Calculated properties

Within r2SCAN with spin–orbit coupling, Fe2IrGa in P4/mmm, no. 123 is found to have a net spin magnetization of 1.34 T.
CaAg5F8 in I-4, no. 82 was studied in r2SCAN with spin–orbit coupling, where its net spin magnetization equals 0.06 T.
FePd4Cu3 in P4/mmm, no. 123 was studied in r2SCAN with spin–orbit coupling, where its net spin magnetization equals 0.45 T.
Within r2SCAN with spin–orbit coupling, Co3Rh2Ir4 in C2/m, no. 12 is found to have a net spin magnetization of 0.73 T.
Co3Ir2 in C2/m, no. 12 was studied in r2SCAN with spin–orbit coupling, where its net spin magnetization equals 1.31 T.
Na6CuF8 in I4/mmm, no. 139 was studied in r2SCAN with spin–orbit coupling, where its net spin magnetization equals 0.06 T.
ScCo3C in Pm-3m, no. 221 was studied in r2SCAN with spin–orbit coupling, where its net spin magnetization equals 0.66 T.
NiRuPt6 in C2/m was studied in r2SCAN with spin–orbit coupling, where its net spin magnetization equals 0.43 T.
TaFe3 in R3m, no. 160 was studied in r2SCAN with spin–orbit coupling, where its net spin magnetization equals 1.46 T.
Within r2SCAN with spin–orbit coupling, CeMn2UO8 in I-4 is found to have a net spin magnetization of 0.64 T.
Within r2SCAN with spin–orbit coupling, V2MoCo9 in P4/mmm, no. 123 is found to have a net spin magnetization of 0.41 T.
W3MnB3 in Cmcm, no. 63 was studied in r2SCAN with spin–orbit coupling, where its net spin magnetization equals 0.29 T.